Simulation summary

Within revTPSS, the Pt-Pb compound PtPb₄ (Ccce, No. 68) is found to have a unit cell volume of 536.3 Å³ and a number of formula units Z of 4.
Within GGA-PBE, α-quartz SiO₂ is found to have a unit-cell volume of 114.8 Å³, a number of atoms in the cell of 9 and a volume per atom of 12.76 Å³.
Ni8Al3C (P422) was studied in GGA-PBEsol, where its unit cell volume (12 atoms) equals 133.0 Å³.
Within r²SCAN+rVV10, K₃FeAs₂ (potassium iron arsenide) (Ibam, No. 72) is found to have a volume of the unit cell (Z = 4) of 710.6 Å³ and a volume per atom of 29.61 Å³.
BaSrGa2Se5 (P21/c) was studied in r²SCAN, where its unit-cell volume equals 1029 Å³ and its number of formula units Z equals 4.
Within GGA-PBEsol, Si7C3Ge4 (Imm2) is found to have a unit cell volume of 441.7 Å³ and a number of formula units Z of 2.
C₁₈H₁₆IS₈ (P1̄, No. 2) was studied in r²SCAN+rVV10, where its cell volume (43 atoms) equals 524.6 Å³.
Sc₃Sb₂Te (P3̄m1, No. 164) was studied in r²SCAN, where its unit cell volume equals 153.2 Å³, its number of atoms in the cell equals 6 and its volume per atom equals 25.53 Å³.
Within GGA-PBEsol, the Ag-Cd-Pb compound Ag₂CdPb (F4̄3m, No. 216) is found to have a volume of the conventional unit cell (Z = 4) of 332.6 Å³.
Within LDA, Ca₄GeBr₄ (P4̄3m, No. 215) is found to have a cell volume V (9 atoms) of 296.3 Å³.
Within BLYP, the Na-Pb-Sn compound Na₂PbSn (P6₃/mmc, No. 194) is found to have a volume of the conventional unit cell (Z = 2) of 267.8 Å³.
BeNiF₆ (beryllium nickel fluoride) (P2₁/c, No. 14) was studied in r²SCAN+rVV10, where its volume of the unit cell (Z = 4) equals 325.1 Å³.
ZrMoC₂ (zirconium molybdenum carbide) (R3m, No. 160) was studied in r²SCAN, where its cell volume V (hexagonal axes) equals 278.6 Å³ and its number of atoms in the cell equals 24.
Within LDA, the Ti-Ga compound Ti₅Ga₃ (Cmmm, No. 65) is found to have a unit cell volume (Z = 2) of 239.8 Å³ and a volume per atom of 14.98 Å³.
the Co-Ni-Al compound CoNi₂Al (P4/mmm, No. 123) was studied in MS-B86bl, where its unit-cell volume (Z = 1) equals 45.10 Å³.
Within MACE-MPA-0 (machine-learned potential), Pt₃Si₄ (platinum silicide) (C2/m, No. 12) is found to have a conventional cell volume (14 atoms) of 224.6 Å³.
Within r²SCAN, chalcopyrite AgGaSe₂ is found to have a conventional cell volume (Z = 4) of 398.0 Å³.
Within GGA-PBE, MnP-type WP (Pnma, No. 62) is found to have a unit cell volume of 117.0 Å³ and a number of formula units Z of 4.
Mn4CoIr7Al4 (P-43m) was studied in GGA-PBEsol, where its cell volume V (Z = 1) equals 211.2 Å³.
Sc2Se3 (Fddd) was studied in r²SCANh, where its unit cell volume (80 atoms) equals 1937 Å³ and its volume per atom equals 24.21 Å³.
Within HSE, Ta₂N (tantalum nitride) (P6₃/mmc, No. 194) is found to have a unit cell volume (Z = 2) of 79.97 Å³.
Ho2Ni2Sn (P4/mbm) was studied in GGA-PBE, where its unit-cell volume equals 195.4 Å³ and its number of atoms in the cell equals 10.
the Mg-Ni-In compound MgNiIn (I4mm, No. 107) was studied in WC, where its unit cell volume (6 atoms) equals 99.20 Å³.
Within r²SCAN, Ga₂V₂S₅ (gallium vanadium sulfide) (P3̄m1, No. 164) is found to have a unit-cell volume (Z = 1) of 177.1 Å³.